Computed values

crystal & symmetry & system & functional & result \\
\hline
NaBaP & No. 189 & - & r²SCAN + spin-orbit coupling & intrinsic electron or hole concentration at 600 K 2e+14 cm⁻³; intrinsic electron or hole concentration at 900 K 2.9e+16 cm⁻³ \\
BaAg$_2$GeSe$_2$S$_2$ & No. 5 & - & r²SCAN+rVV10 & Ag 4d orbital occupancy per atom 9.8; occupied Ag 4d band centre relative to the VBM -4.30 eV; Ba 5p orbital occupancy per atom 6.0; occupied Ba 5p band centre relative to the VBM -13.60 eV; Ge 4s orbital occupancy per atom 1.2; occupied Ge 4s band centre relative to the VBM -11.07 eV \\
Mg$_3$Fe$_2$H$_{14}$ & No. 81 & - & r2SCAN & magnetic moment per atom 0.0 Bohr magnetons per atom \\
AsSeBr & No. 11 & - & HSE03 & calculated energy gap 1.4 eV \\
YTiPt & No. 129 & using the YScPt cell parameters & rSCAN & D(E) averaged from about 0.2 eV below to about 0.2 eV above E$_F$ 1.061 states/eV per atom \\
Sr$_2$Ti$_6$O$_{13}$ & No. 12 & - & r²SCAN+U & C$_{44}$ 65.3 GPa; C$_{55}$ 50.8 GPa; C$_{66}$ 54.7 GPa; C$_{15}$ 7.2 GPa; C$_{25}$ 5.9 GPa; C$_{35}$ 23.6 GPa \\
ZrAgGaAl & Pmmm & - & r2SCAN & Ga 4p orbital occupancy per atom 2.3; barycentre of the filled part of the Ga 4p band referenced to the Fermi energy -3.10 eV; Al 3p orbital occupancy per atom 2.1; barycentre of the filled part of the Al 3p band referenced to the Fermi energy -3.28 eV \\
Ti6Ga2C & Fm-3m & - & BLYP & D(E) averaged from about 0.2 eV below to about 0.2 eV above E$_F$ 1.454 states/eV per atom \\
KScS4 & P4/nbm & - & r2SCAN & calculated energy gap 0.9 eV \\
CH$_{10}$BN$_3$ & No. 141 & - & r²SCAN+rVV10 & electron eff. mass (ab plane) 2.6 mₑ \\
Ba$_2$SeF$_2$ & No. 139 & - & r²SCAN+rVV10 shifted to the HSE06 gap & n(E ⊥ c) at 589 nm 2.04; c-axis refractive index at 589 nm 1.98 \\
Li$_3$PSSe$_3$ & No. 8 & - & PET-OMat-S (machine-learned potential) & G$_{Hill}$ 11.05 GPa; Young's modulus (Voigt–Reuss–Hill average) 29.26 GPa; ν (Hill average) 0.324; polycrystalline longitudinal sound velocity 3.788 km/s; transverse acoustic velocity v$_T$ in polycrystalline form 1.932 km/s; Debye temperature from elastic wave velocities 228.3 K \\